DFT results

Task: estimate the r2SCAN result for As2 Ca1 Pt2 Zr1 (P63/mmc).
Answer: calculated band gap 0.0 eV